Computed values

With r²SCAN+D3, we obtain for BaV₂O₅(SeO₃) in Pnma a conventional cell volume of 665.8 Å³ and a number of formula units Z of 4. With r2SCAN meta-GGA, we obtain for CaAl2Po4 in I422 a cell volume of 485.4 Å³ and a number of formula units Z of 2. With r2SCAN meta-GGA, we obtain for NaBaSrO₆I in R3 a unit-cell volume (hexagonal axes) of 536.2 Å³ and a number of formula units Z of 3. With MACE-MPA-0 (machine-learned potential), we obtain for cubic elpasolite Cs₂KInCl₆ a conventional cell volume of 1380 Å³ and a number of atoms in the cell of 40. Calculations on Hf₂InAl in I4̄m2 with mBEEF yield a unit-cell volume of 159.1 Å³, a number of formula units Z of 2 and a volume per atom of 19.89 Å³. Calculations on TlTe in Fm3̄m with r2SCAN meta-GGA yield a cell volume V (8 atoms) of 260.6 Å³. With r2SCAN meta-GGA, we obtain for Mo₁₆Ga₅Al₇B₁₆ in Cmm2 a unit cell volume of 1006 Å³ and a number of atoms in the cell of 88. Calculations on AgZn₂InTe₄ in I4̄2m with r²SCAN+rVV10 yield a unit cell volume (16 atoms) of 490.9 Å³.